Simulation summary

| Crystal | Symmetry | Case | measured | Functional | Remark | Result |
|---|---|---|---|---|---|---|
| CaAgBi | No. 194 | - | - | r2SCAN + spin-orbit coupling | The undoped crystal's own electrons and holes change the coefficient by 10 μV/K or more up to 10²⁰ per cm³ at 300 K, up to 10²⁰ at 600 K and up to 10²⁰ at 900 K, and the second set's often at heavier doping and lower temperature too. Those values, of which some even have their sign reversed, hang on the overlap, and on giving electrons and holes the same relaxation time. r2SCAN can close a real gap. HSE06 gives these bands no gap | n_i(300 K) 1.6e+20 per cm³; n_i(600 K) 1.8e+20 per cm³; n_i(900 K) 2.1e+20 per cm³ |
| CrB-type ZrNi | - | - | Debye temperature = 270 K (CrB type) | PBEsol | - | isotropic aggregate V_S 2.142 km/s; Debye temperature from elastic constants 285.2 K |
| ordered ZnS₀.₂₅Se₀.₅Te₀.₂₅ | No. 156 | - | - | PET-OMat-S (machine-learned potential) | - | lowest optical phonon frequency at Γ (imaginary shown as negative) 33.46 cm-1; average lattice thermal conductivity at 300 K 7.327 W/mK; κ_L perpendicular to c at 300 K 8.077 W/mK; lattice contribution to the c-axis thermal conductivity at 300 K 5.829 W/mK; lattice thermal conductivity (κ_xx + κ_yy + κ_zz)/3 at 300 K with one isotope per element 7.576 W/mK |
| K₃Sm(PO₄)₂ | No. 11 | point defect Va_Sm | - | r2SCAN with HSE06 band edges | further charges may be stable; By its imaginary polar vibration the perfect crystal would distort at 0 K, and these numbers are for the undistorted form; 4f levels left out | trap level E_t − E_v (2-/3-) 2.58 eV; trap depth E_c − E_t (2-/3-) 4.26 eV |
| BaAu₂O₄ | No. 88 | +2.4% uniaxial strain along [001], other dimensions held | - | r2SCAN+D3(BJ)-ATM | - | E_strained − E_unstrained 6.474 meV atom⁻¹; longitudinal stress in uniaxial tension (+) or compression (−) 5.549 GPa |
| Cs₂RbPdF₆ | No. 139 | - | - | HSE06 | - | size of the largest magnetic moment inside any palladium atomic sphere 0.61 μ_B; size of the largest magnetic moment inside any fluorine atomic sphere 0.12 μ_B |
| KAgAlF₆ | No. 5 | - | - | r2SCAN | - | hole eff. mass (3° from a) 4.1 m_e; m*_h,b 16 m_e |
| ordered Ba₁.₅Ca₀.₅Ge | No. 72 | free holes | - | r2SCAN + spin-orbit coupling | The undoped crystal's own electrons and holes change the coefficient by 10 μV/K or more up to 10¹⁸ per cm³ at 300 K, up to 10¹⁹ at 600 K and up to 10²⁰ at 900 K, and the second set's often at heavier doping and lower temperature too. Those values, of which some even have their sign reversed, hang on the gap, and on giving electrons and holes the same relaxation time. r2SCAN usually makes a gap too narrow. HSE06 gives these bands a gap of 0.33 eV | Seebeck coefficient at 900 K and a carrier concentration of 1e+18 cm⁻³ -35 uV/K; Seebeck coefficient at 900 K and a carrier concentration of 1e+20 cm⁻³ 205 uV/K; Seebeck coefficient at 900 K and a carrier concentration of 1e+21 cm⁻³ 87 uV/K |
| ScMg2Pt | Cmcm | - | - | r2SCAN | - | ε_2^inter(0.5 eV) 85; ε_2^inter(0.75 eV) 49; ε_2^inter(1 eV) 29; ε_2^inter(1.25 eV) 23; ε_2^inter(1.5 eV) 21; ε_2^inter(2 eV) 15 |
| Hf₂SbSe₆ | No. 12 | - | - | r2SCAN+rVV10 | - | unscreened Drude ħω_p 1.67 eV; minimum principal-axis bare plasma energy ħω_p,min 0.77 eV; lowest plasmon energy ħω_pl 18.90 eV; total solar absorptance of an opaque surface 68 %; daylight transmittance of a 10 nm film 51 %; width of the hyperbolic frequency range 0.09 eV |
| Pd₂Al | No. 62 | - | - | r2SCAN | - | principal component of the electric field gradient at the aluminum site 1.61 ×10²¹ V/m²; quadrupole asymmetry parameter for aluminum 0.03; magnitude of e²qQ/h at the Al site 5.72 MHz; max. NQR freq. (Al) 1.72 MHz |
| YTi₂Co₃ | No. 123 | point defect Hf_Ti, 1 in 8 | - | r2SCAN | - | unit-cell parameter a 3.102 Å; c 9.574 Å; mean dopant–neighbour distance over the 8 closest atoms 2.658 Å; atomic volume change ΔΩ/Ω_0 5.693 % |